{"formula": "SrCu2O2", "sg": "I4_1/amd", "case": "under uniaxial strain of +2% in the [001] direction", "xc": "TM", "E_strained − E_unstrained [meV per atom]": 2.489, "uniaxial stress (+ tensile, − compressive) [GPa]": 2.756}
{"formula": "hcp iron", "case": "under uniaxial strain of +3% in the [1-100] direction", "xc": "EAM (force field)", "E_strained − E_unstrained [meV per atom]": 1.772, "uniaxial stress (+ tensile, − compressive) [GPa]": 1.895}
{"formula": "K2SnAs2", "sg": "Ibam", "case": "under uniaxial strain of -1.6% in the [010] direction", "xc": "CHGNet 0.3.0+D3(BJ) (machine-learned potential)", "E_strained − E_unstrained [meV per atom]": 0.414, "uniaxial stress (+ tensile, − compressive) [GPa]": -0.257}
{"formula": "Sb4Te3", "sg": "R-3m", "case": "ε_biax = -2.25% in the (0001) plane", "xc": "rev-vdW-DF2", "E_strained − E_unstrained [meV per atom]": 7.487, "mean in-plane stress (negative in compression) [GPa]": -1.672}
{"formula": "V5Si", "sg": "Cmmm", "case": "ε_biax = -2% in the (001) plane", "xc": "PET-MAD-S 1.6 (machine-learned potential)", "E_strained − E_unstrained [meV per atom]": 11.56, "mean in-plane stress (negative in compression) [GPa]": -7.187}
{"formula": "Ta3NbRu3Co", "sg": "Amm2", "case": "sheared by +1.5% between the [100] and [001] axes", "xc": "PET-OMat-S (machine-learned potential)", "E_strained − E_unstrained [meV per atom]": 0.586, "σ_shear [GPa]": 0.776}
{"formula": "B20 cobalt monogermanide", "sg": "P2_13", "case": "ε_biax = +0.75% in the (111) plane", "xc": "PET-OMat-S (machine-learned potential)", "E_strained − E_unstrained [meV per atom]": 1.199, "mean in-plane stress (negative in compression) [GPa]": 2.053}
{"formula": "distrontium iridium tetroxide", "sg": "P4/mmm", "case": "(100) in-plane biaxial strain of -3%, no out-of-plane cell relaxation", "xc": "MACE-MPA-0 (machine-learned potential)", "E_strained − E_unstrained [meV per atom]": 19.36, "mean in-plane stress (negative in compression) [GPa]": -6.493}
{"formula": "Al2ZrO5", "sg": "Cmcm", "case": "(001) in-plane biaxial strain of +1%, no out-of-plane cell relaxation", "xc": "PBEsol", "E_strained − E_unstrained [meV per atom]": 2.898, "mean in-plane stress (negative in compression) [GPa]": 4.084}
{"formula": "mercury telluride", "sg": "P4_2/mnm", "case": "ε_biax = +1% in the (001) plane", "xc": "optPBE-vdW", "E_strained − E_unstrained [meV per atom]": 0.954, "mean in-plane stress (negative in compression) [GPa]": 0.394}
{"formula": "Cd4SSe3", "sg": "R3m", "case": "ε_biax = -2% in the (0001) plane", "xc": "PET-OMat-S (machine-learned potential)", "E_strained − E_unstrained [meV per atom]": 5.926, "mean in-plane stress (negative in compression) [GPa]": -1.687}
{"formula": "RuFe2ZnC", "sg": "P4/mmm", "case": "+2.4% uniaxial strain along [001]", "xc": "MACE-MPA-0 (machine-learned potential)", "E_strained − E_unstrained [meV per atom]": 6.750, "uniaxial stress (+ tensile, − compressive) [GPa]": 7.559}
{"formula": "SrRuFeO6", "sg": "P-31c", "case": "ε_biax = -1.5% in the (0001) plane", "xc": "r2SCAN", "remark": "doubtful: two programs disagree under PBEsol", "E_strained − E_unstrained [meV per atom]": 4.695}
{"formula": "HfZn3Ga3", "sg": "R-3m", "case": "ε_biax = -0.5% in the (0001) plane", "xc": "PET-MAD-S 1.6 (machine-learned potential)", "E_strained − E_unstrained [meV per atom]": 0.566, "mean in-plane stress (negative in compression) [GPa]": -1.036}
{"formula": "hafnium monosulfide", "sg": "I4_1md", "case": "(001) in-plane biaxial strain of -3%, no out-of-plane cell relaxation", "xc": "HSE06", "E_strained − E_unstrained [meV per atom]": 41.95, "mean in-plane stress (negative in compression) [GPa]": -14.12}
{"formula": "thallium hexafluoroarsenate", "sg": "R-3", "case": "ε_biax = +1.5% in the (11-20) plane", "xc": "PET-OMat-S (machine-learned potential)", "E_strained − E_unstrained [meV per atom]": 0.458, "mean in-plane stress (negative in compression) [GPa]": 0.328}